When Mg2AsP7 [P1] (+2% biaxial strain in the (001) plane, other dimensions held) is calculated with DFT-HSE06, the lowest optical phonon at the zone centre (negative if imaginary) is 93.55 cm⁻¹.

When Fe3Mn3Si2 [R3m] is calculated with DFT-r2SCAN, the bulk modulus is 138 GPa.

We ran DFT-r2SCAN on SnZn3RhLa3Ge [P-6] and found that its density of states within about 0.4 eV of the Fermi level is 0.401 states/eV per atom and its energy of mixing from La3RhZn3Sn2 and La3RhZn3Ge2 in the P-62m structure is 8.353 meV/atom.

We ran HSE12s on the (110) face of Zn3S2Se [Cmc2_1] (7.6 Å thick) and found that its theoretical smallest direct gap is 3.696 eV.

When TaMnSi [Pnma] is calculated with DFT-r2SCAN, the volume is 13.9 Å³ per atom.

When chromium on the scandium site (CrSc) in ScPSe3S [P-1] is calculated with r²SCAN+rVV10 with HSE06 band edges, the zero phonon line (electron capture at charge +1) is 1.72 eV, the relaxation energy (electron capture at charge +1) is 0.78 eV, the mean phonon energy (electron capture at charge +1) is 21 meV, the classical barrier to nonradiative capture (electron capture at charge +1) is 0.29 eV, the emission peak if radiative (electron capture at charge +1) is 0.94 eV and the emission width at 300 K (electron capture at charge +1) is 0.49 eV.

We ran r²SCAN+rVV10 on PdSn4S3 [Pm] and found that its absorption of a small sphere in water (400 to 700 nm) is 12 μm²/μm³ and its absorption of a small sphere in water (700 to 1350 nm) is 5.5 μm²/μm³.

We ran r²SCAN+rVV10 on Al(111) on Ti-ended Ti2SC(0001) (211 MAX structure) and found that its work of separation is 3.52 J/m², its work of adhesion (at most twice the metal's surface energy) is 2.06 J/m², its contact angle is 0 degrees and its spacing is 2.35 Å.

When Ta2BaNa2O7 [I4/mmm] is calculated with DFT-r2SCAN, the field gradient Vzz (Na) is -1.24 ×10²¹ V/m², the field gradient's asymmetry (Na) is 0.00, the quadrupole coupling size (Na) is 3.11 MHz, the highest NQR line (Na) is 1.55 MHz, the field gradient Vzz (Ba) is 4.00 ×10²¹ V/m² and the field gradient's asymmetry (Ba) is 0.00.

We ran DFT-r2SCAN on Sc2Pt9In [P4/mmm] and found that its interband ε2 (0.5 eV) is 44, its interband ε2 (0.75 eV) is 39, its interband ε2 (1 eV) is 33, its interband ε2 (1.25 eV) is 29, its interband ε2 (1.5 eV) is 23 and its interband ε2 (2 eV) is 36.

We ran r²SCAN+rVV10 on MnP2S8 [P-1] and found that its energy above hull is 62 meV/atom, its cohesive energy is 3.51 eV/atom and its density is 2.56 g/cm³.

We ran DD-RSH-CAM on platinum on the gallium site (PtGa) in ZB GaAs and found that its zero phonon line (hole capture at charge -1) is 0.79 eV, its relaxation energy (hole capture at charge -1) is 0.21 eV, its mean phonon energy (hole capture at charge -1) is 21 meV, its lower bound on the Huang Rhys factor (hole capture at charge -1) is 9.8, its classical barrier to nonradiative capture (hole capture at charge -1) is 0.42 eV and its emission peak if radiative (hole capture at charge -1) is 0.59 eV.

We ran DD-RSH-CAM on a lithium vacancy (VLi) in Li6HoB3O9 [P2_1/c] (4e site (0.43, 0.0, 0.32)) (remark: further charges may be stable; 4f levels left out) and found that its transition level above valence band (0/-1) is 2.50 eV and its transition level below conduction band (0/-1) is 6.62 eV.

We ran DFT-r2SCAN on WCr2Al [Fm-3m] and found that its wavelength (dip in reflectance) is 660 nm and its reflectance (dip in reflectance) is 48 %.

When PdPbKF6 [Imma] is calculated with DFT-HSE06, the sizes of the largest moments within atomic spheres (Pd) is 0.62 μB.

We ran r²SCAN shifted to the HSE06 gap on OsCaTl2O6 [C2/m] and found that its theoretical onset above band gap is 1.48 eV, its onset of direct absorption at 10 per μm is 2.00 eV, its direct absorption at 589 nm is 26 per μm and its efficiency of an ideal solar cell 0.5 μm thick by direct absorption is 2.1 %.

We ran r²SCAN+rVV10 on glassy 76Ta2O5·24La2O3 (remark: a learned potential made the glass) and found that its electronic dielectric constant is 4.26 and its static dielectric constant is 22.5.

When Mg2SiO4 (orthorhombic) is measured, the bulk modulus is 128 GPa (single crystal, adiabatic, ultrasonic). We ran DFT-r2SCAN on Mg2SiO4 [Cmc2_1] and found that its bulk modulus is 190 GPa.

As measured, PbGeO3 (phase not stated) has an optical gap of 3.94 eV (powder, nanostructure, flower-like microstructures of nanorods 100-300 nm wide, optical absorption edge). When PbGeO3 [Pmmn] is calculated with DFT-HSE06, the theoretical band gap is 3.72 eV.

When K2Cm2Ti3O10 [I4/mmm] is calculated with DFT-r2SCAN, the electrons per atom (filled shells, K 3p) is 6.0, the band centre from the valence band top (filled shells, K 3p) is -12.13 eV, the electrons per atom (filled shells, Cm 6d) is 1.1, the band centre from the valence band top (filled shells, Cm 6d) is -3.15 eV, the electrons per atom (filled shells, Cm 5f) is 7.1 and the band centre from the valence band top (filled shells, Cm 5f) is -1.45 eV.

We ran PET-OMAD-S (machine-learned potential) on HfMg2GeSe6 [R3] and found that its volume is 23.0 Å³ per atom.

We ran DFT-HSE06 on Al on Si's site in amorphous SiO2 (remark: this method failed its lab check; a learned potential made the glass; HSE06 spreads holes too much in silica) and found that its standard deviation over sites of the transition level above valence band (0/-1) is 0.30 eV.

When KAmGeS4 [P21] is calculated with r²SCAN+rVV10, the electron effective mass is 11.00 electron masses.

We ran HSE06 + spin-orbit coupling on holes in SnPdS3 [C2/m] and found that its Seebeck coefficient at 600 K (doping 1e+18 per cm³) is 593 μV/K, its Seebeck coefficient at 600 K (doping 1e+19 per cm³) is 395 μV/K, its Seebeck coefficient at 600 K (doping 1e+20 per cm³) is 202 μV/K and its Seebeck coefficient at 600 K (doping 1e+21 per cm³) is 64 μV/K.